We ran MACE-MPA-0 (machine-learned potential) on Ge$_3$C [#186] and found that its unit-cell volume is 135.4 Å³, its number of atoms in the cell is 8 and its volume per atom is 16.92 Å³.
When Fe$_4$Pt$_3$Pd$_2$ [#12] is calculated with EAM (force field), the unit-cell volume (Z = 2) is 236.2 Å³ and the volume per atom is 13.12 Å³.
When Mg$_3$Cu$_2$Ga$_9$ [#71] is calculated with DFT (r2SCAN), the unit-cell volume is 470.7 Å³ and the number of formula units Z is 2.
We ran DFT (r2SCAN) on Bi$_2$Hf$_{31}$Ti$_{11}$O$_{88}$ [#1] and found that its unit-cell volume is 1459 Å³ and its number of formula units Z is 1.
We ran DFT-PBE on Cd$_5$Zn$_3$S$_7$Se [#156] and found that its unit-cell volume is 388.2 Å³ and its number of formula units Z is 1.
When LiAgTaNbO$_6$ [#5] is calculated with DFT-PBE, the unit-cell volume is 269.4 Å³ and the number of formula units Z is 2.
When VMoO2 [R-3m] is calculated with DFT-PBEsol, the unit-cell volume (hexagonal axes, 12 atoms) is 124.2 Å³ and the volume per atom is 10.35 Å³.
When ZrMo$_2$Se$_8$ [#164] is calculated with r²SCAN+D3(BJ), the unit-cell volume is 313.5 Å³ and the number of formula units Z is 1.